Computed values

- LiNd4AgO8 (space group Cmmm): r²SCAN (remark: 4f levels left out) hull distance 0.0 meV atom⁻¹, density ρ 6.96 g cm⁻³
- ordered RbI0.6Br0.4 (space group C2/m, No. 12): r2SCAN+rVV10 Bader partial charge averaged over Rb sites 0.83 e, Bader partial charge averaged over I sites -0.82 e, Bader partial charge averaged over Br sites -0.85 e
- Y2Au5Zn5 (space group Pmmm): r²SCAN perceptual lightness L* 78, a* value 8, CIE 1976 b* coordinate 14, chroma in the CIE L*a*b* colour space 16
- Ca2In17 (space group R-3m): r²SCAN plasma frequency 4.53 eV, vF,rms 7.49 ×10⁵ m/s, electrical resistivity times electron MFP 19.0 ×10⁻¹⁶ Ω m², min. plasma freq. 4.44 eV, largest principal plasma frequency 4.71 eV, product of resistivity and electron mean free path along the most favourable axis 17.9 ×10⁻¹⁶ Ω m²
- 1T-PdTe2 (0001)/cubic C (110) stack, coincidence cell 2: r2SCAN+rVV10 minimum atom–atom distance between film and substrate 2.25 Å
- KTlPuBr6 (space group P-31c): r2SCAN+rVV10 closest Pu–Br contact distance 2.76 Å, closest K–Br contact distance 3.25 Å, closest Tl–Br contact distance 3.26 Å
- Hg2SiGeP4 (space group I-4): r²SCAN ΔEf -0.07 eV atom⁻¹
- Sr3Si4P6 (space group P21/m, No. 11): r2SCAN + SOC valence-band spin splitting 0.00 meV, coefficient α of the SOC-induced valence-band spin splitting 0.00 eV Å, conduction-band spin splitting Δc 0.00 meV, spin-splitting coefficient α for conduction electrons 0.00 eV Å